Computed values

Crystal & Symmetry & System & Method & Median MFP of heat-carrying phonons [nm] & Median speed of heat-carrying phonons [km s⁻¹] & Thermal-conductivity-weighted median phonon lifetime [ps] \\
\hline
MgAl2Se4 & R-3m, #166 & calculated at 300 K & r2SCAN+rVV10 & 42 & 2.2 & 16 \\
Ag3Sn2Ge3P6 & I-43m, #217 & calculated at 600 K & DFT-r2SCAN & 7.7 & 1.9 & 3.3 \\
La3BO3N2 & Pnma, #62 & calculated at 600 K & DFT-r2SCAN & 6.0 & 2.5 & 2.3 \\
LiCrW2O8 & C2/c & at 300 K & r2SCAN+U & 34 & 2.8 & 11 \\
Rb2MoO2S2 & C2/c, #15 & calculated at 300 K & r2SCAN+rVV10 & 9.5 & 1.6 & 5.3 \\
La2HfSe5 & Pnma, #62 & calculated at 600 K & DFT-r2SCAN & 7.1 & 1.9 & 3.4 \\
Ca4Ta2O9 & P-3c1, #165 & calculated at 300 K & DFT-r2SCAN & 44 & 2.9 & 14 \\
Sc6MoO12 & R-3, #148 & calculated at 300 K & DFT-r2SCAN & 44 & 4.3 & 7.6 \\
Ca2BeSi2O7 & P-421m & at 600 K & DFT-r2SCAN & 4.4 & 3.7 & 0.98 \\
AuInS2 & R-3m & at 600 K & DFT-r2SCAN & 37 & 2.1 & 19 \\
YCoB2 & Pnma, #62 & calculated at 300 K & DFT-r2SCAN & 91 & 3.7 & 26 \\
NiTaO4 & P2/c, #13 & calculated at 600 K & r2SCAN+U & 14 & 2.7 & 4.2 \\
Ba3Se2S & Immm, #71 & calculated at 600 K & r2SCAN+rVV10 & 19 & 1.8 & 9.3 \\
Ba2ScRuO6 & Fm-3m & at 300 K & DFT-r2SCAN & 71 & 3.3 & 20 \\
YCuSe2 & P3m1, #156 & calculated at 300 K & DFT-r2SCAN & 65 & 2.2 & 26 \\
AuOCl & R-3, #148 & calculated at 300 K & DFT-r2SCAN & 75 & 1.9 & 31 \\
Bi3Al5O12 & Ia-3d, #230 & calculated at 300 K & DFT-r2SCAN & 19 & 2.9 & 7.6 \\
Zn2ScSbO6 & R3, #146 & calculated at 600 K & DFT-r2SCAN & 17 & 3.3 & 3.8 \\
ZnAl2TeSe3 & P1, #1 & calculated at 600 K & r2SCAN+rVV10 & 52 & 2.3 & 20 \\
TlErSe2 & R-3m & at 600 K & r2SCAN+rVV10 & 4.0 & 1.6 & 2.8 \\
PdAu2O4 & P4/ncc, #130 & calculated at 300 K & DFT-r2SCAN & 58 & 2.4 & 24 \\
GaPSe2S2 & P1, #1 & calculated at 300 K & r2SCAN+rVV10 & 58 & 2.3 & 24 \\